{"formula": "tetragonal NiAl (nickel monoaluminide)", "sg": "P4/mmm, tetragonal", "case": "using the NiZn cell parameters", "xc": "WC", "density of states within about 0.2 eV of the Fermi energy [states/eV per atom]": 0.508, "mean Fermi speed [10⁵ m/s]": 5.935, "largest on-site spin moment [μ_B]": 0.000}
{"formula": "tetragonal WCo2Al", "sg": "P4/mmm, tetragonal", "xc": "SevenNet-0 (machine-learned potential)", "frequency of the lowest Γ-point optical mode (negative values denote imaginary frequencies) [cm^-1]": 108.6}
{"formula": "SiHFBr2 structure", "xc": "r2SCAN-D4", "lattice energy E_latt [kJ mol⁻¹]": 42.4, "Vm [cm³/mol]": 72.8, "density [g/cm3]": 2.86}
{"formula": "orthorhombic Ca2WO5", "sg": "Pna21, orthorhombic", "xc": "r2SCAN", "static dielectric constant κ": 26.8}